DFT results

Crystal & Symmetry & Case & Functional & Remark & Result \\
\hline
BGaMo & Cmcm & - & DFT (r2SCAN) & - & V/N 11.6 A^3/atom \\
BeCl4Li2 & Pnma & - & DFT (r2SCAN) & - & second-order elastic constant C44 16.1 GPa; second-order elastic constant C55 14.4 GPa; second-order elastic constant C66 14.4 GPa \\
CrMg3N3 & Cmcm & - & DFT (r2SCAN) & - & main component Vzz of the EFG tensor at Cr 6.68 ×10²¹ V/m²; ηQ(Cr) 0.03; abs(CQ) for Cr 24.2 MHz; maximum chromium nuclear quadrupole resonance (NQR) frequency 12.1 MHz \\
BRu & P-6m2 & (10-10) biaxial strain, ε = +2% & SG4 & without LO-TO splitting & highest optical phonon frequency at Γ 532 cm^-1 \\
Al2GaH3K3Sb3 & Cm & - & r2SCANh & doubtful: it includes the strain energy of another functional's geometry & mixing energy relative to KAlSbH and KGaSbH in the R3m structure 1.144 meV per atom \\
H2Sr & P63/mmc & - & hybrid DFT (HSE06) & - & computed bandgap energy 2.17 eV \\
Zr3FeCu & C2/m & - & DFT (LDA) & - & N(E) within ~0.2 eV of EF 1.006 states/eV per atom \\
GdMoO4 & I41/amd & - & r2SCAN+U & - & band gap pressure coefficient -3.9 meV/GPa; computed derivative of the band gap with respect to ln V 0.51 eV; computed derivative of the smallest direct gap with respect to ln V 0.21 eV; slope of ln(magnetic moment) vs. ln(volume) 0.03; B 130 GPa \\
Sr3LaAl8 & Pmma & - & DFT (r2SCAN) & - & bulk elastic modulus 51 GPa \\
AuBi4Pt2 & Fd-3m & - & r2SCAN+rVV10 & - & N(EF) 0.39 per eV per atom \\
C4H6F4Li2N2O11S4 & P-1 & XPS C 1s signal, reference: graphite, in space group 194 & DFT (r2SCAN) & - & core-level binding energy referenced to the VBM 284.58 eV; BE shift 0.18 eV; initial-state contribution to the core-level shift -1.80 eV; final-state screening contribution to the chemical shift 1.98 eV \\
Na2O3Si & Cmc21 & - & DFT (r2SCAN) & - & square root of the per-axis mean-square displacement (MSD) of Na at 298 K 0.108 angstrom; square root of the per-axis mean-square displacement (MSD) of Si at 298 K 0.074 angstrom; square root of the per-axis mean-square displacement (MSD) of O at 298 K 0.098 angstrom \\
O40OsSn4Ti15 & P-1 & (011) slab & DFT (r2SCAN) & - & surface formation energy 1.04 J/m2 \\
Al7Hf6Pd16 & Fm-3m & - & DFT (LDA) & - & enthalpy of formation -0.88 eV/atom \\
Co2FeGe & P4/mmm & - & DFT (r2SCAN) & - & reflectivity (450 nm) 52 %; reflectivity (550 nm) 56 %; reflectivity (633 nm) 58 %; reflectivity (650 nm) 57 % \\
In0.0625Ga0.9375As/In0.375Al0.5Ga0.125As on In0.25Al0.75As(001) & - & - & HSE06+SOC & - & Ec(In0.375Al0.5Ga0.125As) - Ec(In0.0625Ga0.9375As) 0.283 eV; Ev(In0.0625Ga0.9375As) - Ev(In0.375Al0.5Ga0.125As) 0.298 eV; computed band gap of In0.0625Ga0.9375As 0.945 eV; computed band gap of In0.375Al0.5Ga0.125As 1.53 eV \\
Cs3F6Mn & I4/mmm & - & r2SCAN+U & - & effective density of states in the valence band at 300 K 3.6e+20 cm⁻³; splitting between the top valence band and the next same-spin band 1.91 eV; separation of the valence-band edges of the two spin channels 2.36 eV \\
AsFePRuY & C2 & - & DFT-PBEsol & - & V/N 15.3 A^3/atom \\
IrPtRhTi & Pmmm & - & DFT (r2SCAN) & - & second-order elastic constant C44 201 GPa; second-order elastic constant C55 213 GPa; second-order elastic constant C66 212 GPa \\
Ti2CuZn3 & Pmm2 & - & DFT (r2SCAN) & - & shear modulus 73.3 GPa; modulus of elasticity in tension 183 GPa; Poisson's coefficient ν 0.25; crystallographic density Dx 6.76 g/cm^3; B 120 GPa; elastic anisotropy (universal index) 0.22 \\
F3Rh & R-3c & - & hybrid DFT (HSE06) & - & computed Eg (direct) 3.27 eV; bandgap calculated with spin–orbit coupling (SOC) 3.14 eV \\
GeNiZr4 & I422 & - & DFT (r2SCAN) & - & main component Vzz of the EFG tensor at Zr 7.16 ×10²¹ V/m²; ηQ(Zr) 0.63; abs(CQ) for Zr 30.5 MHz; maximum zirconium nuclear quadrupole resonance (NQR) frequency 8.58 MHz; main component Vzz of the EFG tensor at Ni -1.83 ×10²¹ V/m²; ηQ(Ni) 0.00 \\
In2SnSbTe4 & P2/m & 119Sn Mössbauer spectrum & r2SCAN+rVV10 & - & isomeric shift of Sn referred to CaSnO3 or SnO2 3.36 mm/s; ΔEQ(Sn) 0.03 mm/s \\
B2CV2 & R-3m & - & DFT (r2SCAN) & - & magnetization M 0.00 μB/atom \\